{"formula": "monoclinic HgCd2Se3", "sg": "Cc", "case": "CB electrons", "xc": "HSE06 with spin–orbit coupling", "Seebeck coefficient at 600 K and a carrier concentration of 1e+18 cm⁻³ [μV K⁻¹]": -265, "Seebeck coefficient at 600 K and a carrier concentration of 1e+19 cm⁻³ [μV K⁻¹]": -107}
{"formula": "hexagonal KZnAs", "sg": "P63/mmc", "case": "holes", "xc": "HSE06 with spin–orbit coupling", "Seebeck coefficient at 600 K and a carrier concentration of 1e+18 cm⁻³ [μV K⁻¹]": 514, "Seebeck coefficient at 600 K and a carrier concentration of 1e+19 cm⁻³ [μV K⁻¹]": 322, "Seebeck coefficient at 600 K and a carrier concentration of 1e+20 cm⁻³ [μV K⁻¹]": 170, "Seebeck coefficient at 600 K and a carrier concentration of 1e+21 cm⁻³ [μV K⁻¹]": 75}
{"formula": "orthorhombic Sr3Al2Si2", "sg": "Immm", "case": "CB electrons", "xc": "HSE06 with spin–orbit coupling", "Seebeck coefficient at 600 K and a carrier concentration of 1e+18 cm⁻³ [μV K⁻¹]": -4, "Seebeck coefficient at 600 K and a carrier concentration of 1e+19 cm⁻³ [μV K⁻¹]": -4, "Seebeck coefficient at 600 K and a carrier concentration of 1e+20 cm⁻³ [μV K⁻¹]": -4, "Seebeck coefficient at 600 K and a carrier concentration of 1e+21 cm⁻³ [μV K⁻¹]": -2}
{"formula": "tetragonal Zr3Ni4Bi2Sb2", "sg": "I-42m", "case": "holes", "xc": "HSE06 with spin–orbit coupling", "Seebeck coefficient at 600 K and a carrier concentration of 1e+18 cm⁻³ [μV K⁻¹]": 496, "Seebeck coefficient at 600 K and a carrier concentration of 1e+19 cm⁻³ [μV K⁻¹]": 402, "Seebeck coefficient at 600 K and a carrier concentration of 1e+20 cm⁻³ [μV K⁻¹]": 209, "Seebeck coefficient at 600 K and a carrier concentration of 1e+21 cm⁻³ [μV K⁻¹]": 76}
{"formula": "trigonal Nd2O2(CN2)", "sg": "P-3m1", "case": "CB electrons", "xc": "HSE06", "Seebeck coefficient at 600 K and a carrier concentration of 1e+18 cm⁻³ [μV K⁻¹]": -649, "Seebeck coefficient at 600 K and a carrier concentration of 1e+19 cm⁻³ [μV K⁻¹]": -453, "Seebeck coefficient at 600 K and a carrier concentration of 1e+20 cm⁻³ [μV K⁻¹]": -270, "Seebeck coefficient at 600 K and a carrier concentration of 1e+21 cm⁻³ [μV K⁻¹]": -119}
{"formula": "orthorhombic PbZrO3", "sg": "Imma", "case": "CB electrons", "xc": "r2SCAN with spin–orbit coupling", "Seebeck coefficient at 600 K and a carrier concentration of 1e+18 cm⁻³ [μV K⁻¹]": -461, "Seebeck coefficient at 600 K and a carrier concentration of 1e+19 cm⁻³ [μV K⁻¹]": -267, "Seebeck coefficient at 600 K and a carrier concentration of 1e+20 cm⁻³ [μV K⁻¹]": -104}
{"formula": "MgNiF6", "sg": "R-3", "case": "holes", "xc": "r2SCAN+U with spin–orbit coupling", "remark": "The holes are so heavy that they may hop rather than move in bands, which the calculation assumes", "Seebeck coefficient at 600 K and a carrier concentration of 1e+18 cm⁻³ [μV K⁻¹]": 899, "Seebeck coefficient at 600 K and a carrier concentration of 1e+19 cm⁻³ [μV K⁻¹]": 700, "Seebeck coefficient at 600 K and a carrier concentration of 1e+20 cm⁻³ [μV K⁻¹]": 502, "Seebeck coefficient at 600 K and a carrier concentration of 1e+21 cm⁻³ [μV K⁻¹]": 303}
{"formula": "hexagonal Pt9Cu3B5", "sg": "P-62m", "case": "holes", "xc": "r2SCAN with spin–orbit coupling", "remark": "The undoped crystal's own electrons and holes change the coefficient by 10 μV/K or more up to 10²¹ per cm³ at 300 K, up to 10²¹ at 600 K and up to 10²¹ at 900 K, and the second set's often at heavier doping and lower temperature too. Those values, of which some even have their sign reversed, hang on the overlap, and on giving electrons and holes the same relaxation time. r2SCAN can close a real gap. HSE06 gives these bands no gap", "Seebeck coefficient at 600 K and a carrier concentration of 1e+18 cm⁻³ [μV K⁻¹]": -21, "Seebeck coefficient at 600 K and a carrier concentration of 1e+19 cm⁻³ [μV K⁻¹]": -21, "Seebeck coefficient at 600 K and a carrier concentration of 1e+20 cm⁻³ [μV K⁻¹]": -21, "Seebeck coefficient at 600 K and a carrier concentration of 1e+21 cm⁻³ [μV K⁻¹]": -19}
{"formula": "cubic Sr2AuAs", "sg": "Fm-3m", "case": "holes", "xc": "HSE06 with spin–orbit coupling", "Seebeck coefficient at 600 K and a carrier concentration of 1e+18 cm⁻³ [μV K⁻¹]": 549, "Seebeck coefficient at 600 K and a carrier concentration of 1e+19 cm⁻³ [μV K⁻¹]": 362, "Seebeck coefficient at 600 K and a carrier concentration of 1e+20 cm⁻³ [μV K⁻¹]": 186, "Seebeck coefficient at 600 K and a carrier concentration of 1e+21 cm⁻³ [μV K⁻¹]": 89}
{"formula": "orthorhombic Ca3BiP", "sg": "Pnma", "case": "CB electrons", "xc": "r2SCAN with spin–orbit coupling", "Seebeck coefficient at 600 K and a carrier concentration of 1e+18 cm⁻³ [μV K⁻¹]": -571, "Seebeck coefficient at 600 K and a carrier concentration of 1e+19 cm⁻³ [μV K⁻¹]": -375, "Seebeck coefficient at 600 K and a carrier concentration of 1e+20 cm⁻³ [μV K⁻¹]": -195, "Seebeck coefficient at 600 K and a carrier concentration of 1e+21 cm⁻³ [μV K⁻¹]": -77}
{"formula": "rhombohedral ScAl2CON", "sg": "R-3m", "case": "CB electrons", "xc": "r2SCAN with spin–orbit coupling", "remark": "The undoped crystal's own electrons and holes change the coefficient by 10 μV/K or more up to 10¹⁹ per cm³ at 600 K and up to 10²⁰ at 900 K, and the second set's often at heavier doping and lower temperature too. Those values, of which some even have their sign reversed, hang on the gap, and on giving electrons and holes the same relaxation time. r2SCAN usually makes a gap too narrow. HSE06 gives these bands a gap of 1.08 eV", "Seebeck coefficient at 600 K and a carrier concentration of 1e+18 cm⁻³ [μV K⁻¹]": 170, "Seebeck coefficient at 600 K and a carrier concentration of 1e+19 cm⁻³ [μV K⁻¹]": -260, "Seebeck coefficient at 600 K and a carrier concentration of 1e+20 cm⁻³ [μV K⁻¹]": -336, "Seebeck coefficient at 600 K and a carrier concentration of 1e+21 cm⁻³ [μV K⁻¹]": -165}
{"formula": "monoclinic SrSb2O4", "sg": "C2/m", "case": "holes", "xc": "HSE06 with spin–orbit coupling", "Seebeck coefficient at 600 K and a carrier concentration of 1e+18 cm⁻³ [μV K⁻¹]": 671, "Seebeck coefficient at 600 K and a carrier concentration of 1e+19 cm⁻³ [μV K⁻¹]": 472, "Seebeck coefficient at 600 K and a carrier concentration of 1e+20 cm⁻³ [μV K⁻¹]": 276, "Seebeck coefficient at 600 K and a carrier concentration of 1e+21 cm⁻³ [μV K⁻¹]": 114}
{"formula": "trigonal TlScMo2O8", "sg": "P-3m1", "case": "CB electrons", "xc": "r2SCAN with spin–orbit coupling", "Seebeck coefficient at 600 K and a carrier concentration of 1e+18 cm⁻³ [μV K⁻¹]": -718, "Seebeck coefficient at 600 K and a carrier concentration of 1e+19 cm⁻³ [μV K⁻¹]": -520, "Seebeck coefficient at 600 K and a carrier concentration of 1e+20 cm⁻³ [μV K⁻¹]": -322, "Seebeck coefficient at 600 K and a carrier concentration of 1e+21 cm⁻³ [μV K⁻¹]": -132}
{"formula": "monazite-type LaAsO4", "sg": "P21/c", "case": "holes", "xc": "HSE06 with spin–orbit coupling", "Seebeck coefficient at 600 K and a carrier concentration of 1e+18 cm⁻³ [μV K⁻¹]": 771, "Seebeck coefficient at 600 K and a carrier concentration of 1e+19 cm⁻³ [μV K⁻¹]": 572, "Seebeck coefficient at 600 K and a carrier concentration of 1e+20 cm⁻³ [μV K⁻¹]": 376, "Seebeck coefficient at 600 K and a carrier concentration of 1e+21 cm⁻³ [μV K⁻¹]": 191}
{"formula": "CsSn2Br5", "sg": "I4/mcm", "case": "electrons", "xc": "HSE06 with spin–orbit coupling", "Seebeck coefficient at 600 K and a carrier concentration of 1e+18 cm⁻³ [μV K⁻¹]": -553, "Seebeck coefficient at 600 K and a carrier concentration of 1e+19 cm⁻³ [μV K⁻¹]": -355, "Seebeck coefficient at 600 K and a carrier concentration of 1e+20 cm⁻³ [μV K⁻¹]": -166, "Seebeck coefficient at 600 K and a carrier concentration of 1e+21 cm⁻³ [μV K⁻¹]": -86}
{"formula": "monoclinic AgAs2", "sg": "P21/c", "case": "holes", "xc": "HSE06 with spin–orbit coupling", "Seebeck coefficient at 600 K and a carrier concentration of 1e+18 cm⁻³ [μV K⁻¹]": 614, "Seebeck coefficient at 600 K and a carrier concentration of 1e+19 cm⁻³ [μV K⁻¹]": 419, "Seebeck coefficient at 600 K and a carrier concentration of 1e+20 cm⁻³ [μV K⁻¹]": 244, "Seebeck coefficient at 600 K and a carrier concentration of 1e+21 cm⁻³ [μV K⁻¹]": 97}
{"formula": "tetragonal CdSb2", "sg": "I4122", "case": "holes", "xc": "HSE06 with spin–orbit coupling", "Seebeck coefficient at 600 K and a carrier concentration of 1e+18 cm⁻³ [μV K⁻¹]": 227, "Seebeck coefficient at 600 K and a carrier concentration of 1e+19 cm⁻³ [μV K⁻¹]": 432, "Seebeck coefficient at 600 K and a carrier concentration of 1e+20 cm⁻³ [μV K⁻¹]": 266, "Seebeck coefficient at 600 K and a carrier concentration of 1e+21 cm⁻³ [μV K⁻¹]": 111}
{"formula": "CaIn2O4", "sg": "Fd-3m", "case": "electrons", "xc": "r2SCAN with spin–orbit coupling", "Seebeck coefficient at 600 K and a carrier concentration of 1e+18 cm⁻³ [μV K⁻¹]": -437, "Seebeck coefficient at 600 K and a carrier concentration of 1e+19 cm⁻³ [μV K⁻¹]": -244, "Seebeck coefficient at 600 K and a carrier concentration of 1e+20 cm⁻³ [μV K⁻¹]": -87}
{"formula": "tetragonal CaZrV2O8", "sg": "I-4m2", "case": "holes", "xc": "HSE06 with spin–orbit coupling", "Seebeck coefficient at 600 K and a carrier concentration of 1e+18 cm⁻³ [μV K⁻¹]": 802, "Seebeck coefficient at 600 K and a carrier concentration of 1e+19 cm⁻³ [μV K⁻¹]": 604, "Seebeck coefficient at 600 K and a carrier concentration of 1e+20 cm⁻³ [μV K⁻¹]": 406, "Seebeck coefficient at 600 K and a carrier concentration of 1e+21 cm⁻³ [μV K⁻¹]": 216}
{"formula": "monoclinic LaCO", "sg": "C2/m", "case": "holes", "xc": "HSE06 with spin–orbit coupling", "Seebeck coefficient at 600 K and a carrier concentration of 1e+18 cm⁻³ [μV K⁻¹]": 736, "Seebeck coefficient at 600 K and a carrier concentration of 1e+19 cm⁻³ [μV K⁻¹]": 538, "Seebeck coefficient at 600 K and a carrier concentration of 1e+20 cm⁻³ [μV K⁻¹]": 341, "Seebeck coefficient at 600 K and a carrier concentration of 1e+21 cm⁻³ [μV K⁻¹]": 157}
{"formula": "C4H14Li2O12P4", "sg": "C2/c", "case": "electrons", "xc": "r2SCAN with spin–orbit coupling", "Seebeck coefficient at 600 K and a carrier concentration of 1e+18 cm⁻³ [μV K⁻¹]": -543, "Seebeck coefficient at 600 K and a carrier concentration of 1e+19 cm⁻³ [μV K⁻¹]": -346, "Seebeck coefficient at 600 K and a carrier concentration of 1e+20 cm⁻³ [μV K⁻¹]": -163, "Seebeck coefficient at 600 K and a carrier concentration of 1e+21 cm⁻³ [μV K⁻¹]": -36}
{"formula": "monoclinic AgZnGaS3", "sg": "Cm", "case": "CB electrons", "xc": "HSE06 with spin–orbit coupling", "Seebeck coefficient at 600 K and a carrier concentration of 1e+18 cm⁻³ [μV K⁻¹]": -381, "Seebeck coefficient at 600 K and a carrier concentration of 1e+19 cm⁻³ [μV K⁻¹]": -194, "Seebeck coefficient at 600 K and a carrier concentration of 1e+20 cm⁻³ [μV K⁻¹]": -63}
{"formula": "tetragonal In3AlSb4", "sg": "I-42m", "case": "CB electrons", "xc": "r2SCAN with spin–orbit coupling", "remark": "The undoped crystal's own electrons and holes change the coefficient by 10 μV/K or more up to 10¹⁸ per cm³ at 900 K, and the second set's often at heavier doping and lower temperature too. Those values hang on the gap, and on giving electrons and holes the same relaxation time. r2SCAN usually makes a gap too narrow. HSE06 gives these bands a gap of 0.64 eV", "Seebeck coefficient at 600 K and a carrier concentration of 1e+18 cm⁻³ [μV K⁻¹]": -207, "Seebeck coefficient at 600 K and a carrier concentration of 1e+19 cm⁻³ [μV K⁻¹]": -138, "Seebeck coefficient at 600 K and a carrier concentration of 1e+20 cm⁻³ [μV K⁻¹]": -124}
{"formula": "LiLa2NbO6", "sg": "P21/c", "case": "electrons", "xc": "HSE06 with spin–orbit coupling", "Seebeck coefficient at 600 K and a carrier concentration of 1e+18 cm⁻³ [μV K⁻¹]": -748, "Seebeck coefficient at 600 K and a carrier concentration of 1e+19 cm⁻³ [μV K⁻¹]": -550, "Seebeck coefficient at 600 K and a carrier concentration of 1e+20 cm⁻³ [μV K⁻¹]": -353, "Seebeck coefficient at 600 K and a carrier concentration of 1e+21 cm⁻³ [μV K⁻¹]": -166}